Calculated properties

Within r²SCAN, AlZn3V12 (Pmmm) is found to have a PDOS(E_F) of vanadium 3d orbitals per eV per atom of V of 1.09, a PDOS(E_F) of zinc 3d orbitals per eV per atom of Zn of 0.034 and a PDOS(E_F) of aluminum 3p orbitals per eV per atom of Al of 0.25.
A (10-10) surface slab of Zn3PtY3Si2 (film thickness ~12 Å, plane indexed on the ordered lattice, Lu replacing the outermost Y atoms) was studied in HSE12, where its DOS within ~0.2 eV of E_F equals 0.279 states/eV per atom.